Simulation summary

Calculations on C12H6N18ORb2 in C2/c with r²SCAN+rVV10 yield an electron mass (along [10−1]) of 12 m_e, an electron mass (at 5° from [101]) of 15 m_e and an electron mass (along b) of 42 m_e.